First-principles data

r2SCAN gives In$_{2}$CdGeO$_{6}$ [#146] (remark: doubtful) a directionally averaged hole effective mass (harmonic mean) of 2.011 mₑ.
PBEsol predicts that Ga$_{3}$In$_{2}$P$_{3}$Se$_{3}$ [#25] has a directionally averaged hole effective mass (harmonic mean) of 0.315 mₑ, a G$_{VRH}$ of 27.30 GPa, a Young's modulus E in the Hill approximation of 69.13 GPa, a Hill-averaged Poisson ratio of 0.266 and a polycrystalline longitudinal sound velocity of 4.193 km s⁻¹.
PBEsol predicts that Y$_{2}$SiMoO$_{8}$ [#82] (remark: doubtful) has a directionally averaged hole effective mass (harmonic mean) of 3.789 mₑ.
PBEsol+U gives CuCsSe [#63] (remark: doubtful) a directionally averaged hole effective mass (harmonic mean) of 1.159 mₑ.
LDA gives LuCsTeSe [#160] a directionally averaged hole effective mass (harmonic mean) of 0.413 mₑ.
optB88-vdW predicts that PoBiBr [#156] (+2% uniaxial strain parallel to [11$\bar{2}$0]) has a directionally averaged hole effective mass (harmonic mean) of 0.518 mₑ, an elastic strain energy of 1.541 meV atom⁻¹ and a uniaxial stress (+ tensile, − compressive) of 0.660 GPa.
r2SCAN+D3(BJ) gives Cd$_{5}$Se$_{4}$Te [#82] a directionally averaged hole effective mass (harmonic mean) of 0.230 mₑ.
In the lab, unstrained ZnO (wurtzite, P63mc) shows a hole mass of 0.59 m_e (single value). r2SCAN gives rock salt zinc(II) oxide [#225] (-1.5% uniaxial strain parallel to [111]) (remark: doubtful) a directionally averaged hole effective mass (harmonic mean) of 0.779 mₑ.
mBJ gives SnGe$_{2}$SiO$_{8}$ [#65] (-0.8% uniaxial strain parallel to [010]) a directionally averaged hole effective mass (harmonic mean) of 1.742 mₑ.
PBEsol predicts that Be2Sn2PAs3 [C2] has a directionally averaged hole effective mass (harmonic mean) of 0.167 mₑ, a G$_{VRH}$ of 44.77 GPa, a Young's modulus E in the Hill approximation of 110.6 GPa, a Hill-averaged Poisson ratio of 0.235 and a polycrystalline longitudinal sound velocity of 5.092 km s⁻¹.
SG4 predicts that PbZnTe2 [R3m] (-1% biaxial strain in the (0001) plane) has a directionally averaged hole effective mass (harmonic mean) of 0.399 mₑ.
r2SCAN predicts that SnTi$_{2}$PbO$_{6}$ [#38] has a directionally averaged hole effective mass (harmonic mean) of 0.598 mₑ.
PBEsol gives ZnC$_{2}$N$_{2}$S$_{2}$ [#15] a directionally averaged hole effective mass (harmonic mean) of 1.300 mₑ.
rSCAN predicts that AlGa$_{3}$AsSb$_{2}$P [#6] (remark: doubtful) has a directionally averaged hole effective mass (harmonic mean) of 0.275 mₑ.
PBEsol predicts that Ta$_{2}$Mg$_{2}$O$_{7}$ [#12] has a directionally averaged hole effective mass (harmonic mean) of 1.586 mₑ, a G$_{VRH}$ of 29.65 GPa, a Young's modulus E in the Hill approximation of 81.56 GPa, a Hill-averaged Poisson ratio of 0.375 and a polycrystalline longitudinal sound velocity of 5.050 km s⁻¹.
r2SCAN+D3(BJ) gives C$_{6}$H$_{12}$Se$_{2}$ [#2] (remark: doubtful) a directionally averaged hole effective mass (harmonic mean) of 4.085 mₑ.